First-principles data

[DFT (r2SCAN)] PdMn₃B₂ in #42: conventional cell volume = 260.0 Å³, number of formula units Z = 4
[SCAN] Sr₂IrO₄ in #64: cell volume = 385.6 Å³, number of atoms in the cell = 28, volume per atom = 13.77 Å³
[DFT-PBEsol] Cs2RbAuF6 in Fm-3m: unit cell volume (Z = 4) = 842.9 Å³
[vdW-DF-cx] GaTeH in #1: cell volume (Z = 2) = 161.2 Å³